| Compound | Space group | System | Method | Remark | Cleavage energy [J m⁻²] |
|---|---|---|---|---|---|
| rhombohedral Sb2SeTe2 | #160 | two-dimensional structure, 1 layer | rev-vdW-DF2 | - | 0.4 |
| Janus SnSSe | P3m1 | sheet, 1 layer | PBE+D3(BJ) | - | 0.3 |
| monoclinic Sb4S3Te3 | #8 | two-dimensional structure, 2 layers | MACE-MPA-0+D3(BJ) (machine-learned potential) | - | 0.4 |
| monoclinic WSeS | #12 | two-dimensional structure, 3 layers | PET-OMAD-S+D3(BJ) (machine-learned potential) | - | 0.9 |
| monoclinic PtSSe | #11 | two-dimensional structure, 1 layer | r2SCAN+D3(BJ) | - | 0.4 |
| SnPS3 | R-3 | sheet, 2 layers | r2SCAN+rVV10 | - | 0.2 |
| trigonal ZrHf2S6 | #162 | two-dimensional structure, 4 layers | PBE+D3(BJ) | - | 0.4 |
| rhombohedral GaInSSe | #160 | two-dimensional structure, 1 layer | PET-OMat-S+D3(BJ) (machine-learned potential) | - | 0.2 |
| MoSSe | P63mc | sheet, 3 layers | PET-MAD-S 1.6+D3(BJ) (machine-learned potential) | - | 0.5 |
| tetragonal ZnI2 | #137 | two-dimensional structure, 1 layer | SevenNet-0+D3(BJ) (machine-learned potential) | - | 0.2 |
| rhombohedral In2SeS | #160 | two-dimensional structure, 3 layers | PBE+D3(BJ) | - | 0.3 |
| α-GeSe | - | two-dimensional structure, 4 layers | rev-vdW-DF2 | doubtful | 0.5 |
| monoclinic GaInSe2 | #8 | two-dimensional structure, 1 layer | PBE+D3(BJ) | - | 0.3 |
| orthorhombic SnO | #31 | two-dimensional structure, 2 layers | optB88-vdW | - | 0.3 |
| monoclinic MoTaS4 | #8 | two-dimensional structure, 1 layer | optB88-vdW | - | 0.5 |
| Pt4O4SeS3 | P3m1 | sheet, 1 layer | rVV10 | - | 0.8 |
| O1-NiO2 | - | two-dimensional structure, 1 layer | LDA | - | 0.4 |
| rhombohedral AlGaO3 | #160 | two-dimensional structure, 1 layer | rev-vdW-DF2 | - | 0.6 |
| Pd2TeSe3 | P21 | sheet, 2 layers | PBE+rVV10L | doubtful: it includes the strain energy of another functional's geometry | 0.5 |
| gamma-GaSe | - | two-dimensional structure, 3 layers | PET-OMAD-S+D3(BJ) (machine-learned potential) | - | 0.5 |
| rhombohedral GeSb2STe3 | #160 | two-dimensional structure, 2 layers | LDA | - | 0.5 |
| monoclinic TiZrHf2S8 | #12 | two-dimensional structure, 1 layer | MACE-MPA-0+D3(BJ) (machine-learned potential) | - | 0.4 |
| 2H-WS2 | #194 | two-dimensional structure, 2 layers | optB88-vdW | - | 0.5 |
| rhombohedral InS | #160 | two-dimensional structure, 2 layers | LDA | - | 0.3 |